Computed values

According to r²SCAN, LuCo [I41/amd] has a total spin moment of 0.00 μB per formula unit.
At the GGA-PBE level, monoclinic TaTiHf₂O₈ [P2/m, No. 10] shows a total spin moment of 0.41 μB per formula unit.
According to r²SCAN, orthorhombic HgNaPO₄ [Cmcm, No. 63] has a total spin moment of 0.00 μB per formula unit.
At the GGA-PBE level, trigonal MnCrTe₂ [P-3m1, No. 164] shows a total spin moment of 7.34 μB per formula unit.
According to r²SCAN, orthorhombic Re₂ThB₂ [Fddd, No. 70] has a total spin moment of 0.00 μB per formula unit.
At the r2SCAN+rVV10 level, CaEuAuBi [F-43m] shows a total spin moment of 7.0 μB per formula unit.
According to HSE, NiTi11O24 [Immm] has a total spin moment of 0.00 μB per formula unit.
At the HSE03 level, trigonal ZrVS₃Te [P3m1, No. 156] (remark: another spin order may be lower) shows a total spin moment of 1.44 μB per formula unit.
At the r²SCAN level, hexagonal Cr₆Ti₆Ge₅Sb [P-62m, No. 189] shows a total spin moment of 10.87 μB per formula unit.
According to r²SCAN, tetragonal Mn₃Nb₂Ti [P4/mmm, No. 123] has a total spin moment of 0.51 μB per formula unit.
At the GGA-PBE level, LiSbF6 [R-3] shows a total spin moment of 0.00 μB per formula unit.
According to HSE, hexagonal Ta₇BiO₁₉ [P-6c2, No. 188] has a total spin moment of 0.00 μB per formula unit.
According to r²SCAN, rhombohedral Co₁₅Fe₂Zr₂ [R-3m, No. 166] has a total spin moment of 29.17 μB per formula unit.
According to r2SCAN+U, monoclinic NiSr₃O₅ [C2/c, No. 15] has a total spin moment of 0.00 μB per formula unit.
According to r2SCAN+rVV10, hexagonal SrSHI [P6₃mc, No. 186] has a total spin moment of 0.00 μB per formula unit.
At the HSEsol level, orthorhombic Lu₂SeS₂ [Immm, No. 71] shows a total spin moment of 0.00 μB per formula unit.
At the GGA-PBEsol level, tetragonal Ga₄CuPt [P4/mmm, No. 123] shows a total spin moment of 0.00 μB per formula unit.
At the HISS level, tetragonal IrLi₄O₄ [I4/m, No. 87] (remark: not the ground state) shows a total spin moment of 3.00 μB per formula unit.
According to GGA-PBE, MoVS4 [P-6m2] has a total spin moment of 0.84 μB per formula unit.
According to AM05, tetragonal Nb₅Ge₃ [I4/mcm, No. 140] has a total spin moment of 0.00 μB per formula unit.
According to r²SCAN, orthorhombic Ag₂BF₆ [Pmc2₁, No. 26] has a total spin moment of 1.00 μB per formula unit.
At the r²SCAN level, cubic Cd₄Se₃S [P-43m, No. 215] shows a total spin moment of 0.00 μB per formula unit.
At the GGA-PBEsol level, Li2Ge4Sb3 [R-3m] shows a total spin moment of 0.00 μB per formula unit.
According to r²SCAN, hexagonal GaVTiN [P6₃mc, No. 186] has a total spin moment of 0.00 μB per formula unit.
According to optPBE-vdW, monoclinic IrCuBr₆ [C2/m, No. 12] has a total spin moment of 0.45 μB per formula unit.
According to r²SCAN, monoclinic Li₄SbS₂Br₃ [P2₁/m, No. 11] has a total spin moment of 0.00 μB per formula unit.
According to r²SCAN, rhombohedral W₂CO₂ [R-3m, No. 166] has a total spin moment of 0.00 μB per formula unit.
According to LDA, Co4Ni [Immm] has a total spin moment of 6.94 μB per formula unit.
At the r²SCAN level, YPdSi3 [I4mm] shows a total spin moment of 0.00 μB per formula unit.
At the r2SCAN+rVV10 level, PbMgF6 [R-3] shows a total spin moment of 0.00 μB per formula unit.
At the r²SCAN level, hexagonal FeCrAs [P-62m, No. 189] shows a total spin moment of 1.14 μB per formula unit.
At the r²SCAN level, cubic Ca₃SiN [Pm-3m, No. 221] shows a total spin moment of 0.59 μB per formula unit.